First-principles data

orthorhombic TiNi2Ga2 (Pmmn, #59) by r2SCAN -> dNN(Ti–Ni) 2.41 Å, dNN(Ni–Ga) 2.44 Å
KBH4 (P42/nmc), self-trapped hole by r2SCAN -> trapping energy 1.51 eV, trap level above the valence band edge 3.90 eV, structural distortion energy ΔE_dist 2.39 eV, hopping barrier 0.13 eV
tetragonal YTaGe (P4/nmm, #129) by derived from r2SCAN and from the RPA on formation and cohesion (on r2SCAN's orbitals) -> random-phase approximation energy of formation relative to the DFT value 0.017 eV/atom
monoclinic Na2ZrSe2S (C2/m, #12) by r2SCAN -> principal component of the electric field gradient at the zirconium site 0.84 ×10²¹ V/m², EFG asymmetry parameter η at the Zr site 0.89, Zr NQCC (absolute value) 3.59 MHz, highest-frequency Zr NQR line 0.967 MHz, principal component of the electric field gradient at the selenium site -3.64 ×10²¹ V/m², EFG asymmetry parameter η at the Se site 0.12
MnCu4Au5 (P4/mmm) by r2SCAN -> Im ε_inter at ħω = 3 eV 6.7, Im ε_inter at ħω = 5 eV 4.5
Ti3W2Ru (P4/mmm) by SevenNet-0 (machine-learned potential) -> formation energy per atom -0.42 eV/atom
tetragonal PrSF (P4/nmm, #129) by r2SCAN -> rms thermal displacement of Pr atoms parallel to c at 298 K 0.076 Å, rms vibrational amplitude of praseodymium in a direction perpendicular to c at 298 K 0.068 Å, rms thermal displacement of S atoms parallel to c at 298 K 0.081 Å, rms vibrational amplitude of sulfur in a direction perpendicular to c at 298 K 0.077 Å, rms thermal displacement of F atoms parallel to c at 298 K 0.087 Å, rms vibrational amplitude of fluorine in a direction perpendicular to c at 298 K 0.093 Å
tetragonal NaGdO2 (I4_1/amd, #141) by r2SCAN (remark: without LO-TO splitting) -> ω_max(Γ) 405 cm^-1
Ba2ZrTiS6 (R-3m), holes by r2SCAN + spin-orbit coupling (remark: The undoped crystal's own electrons and holes change the coefficient by 10 μV/K or more up to 10¹⁸ per cm³ at 300 K, up to 10¹⁹ at 600 K and up to 10²⁰ at 900 K, and the second set's often at heavier doping and lower temperature too. Those values, of which some even have their sign reversed, hang on the gap, and on giving electrons and holes the same relaxation time. r2SCAN usually makes a gap too narrow. HSE06 gives these bands a gap of 0.64 eV) -> Seebeck coefficient S at T = 900 K and doping concentration 1e+18 cm⁻³ -52 μV K⁻¹, Seebeck coefficient S at T = 900 K and doping concentration 1e+20 cm⁻³ 230 μV K⁻¹, Seebeck coefficient S at T = 900 K and doping concentration 1e+21 cm⁻³ 153 μV K⁻¹
triclinic Rb2MgHgI6 (P1, #1) by r2SCAN+rVV10 -> avg. Bader vol. (Rb) 32.1 Å³, avg. Bader vol. (Mg) 7.0 Å³, avg. Bader vol. (Hg) 25.9 Å³, avg. Bader vol. (I) 52.2 Å³
monoclinic NaUO(PO4) (C2/c, #15) by r2SCAN+U -> E above hull 31 meV atom⁻¹, D_calc 5.24 g cm⁻³
monoclinic MgAl2GeO6 (C2/c, #15) by r2SCAN -> E(VB) − E(VB−1) 0.48 eV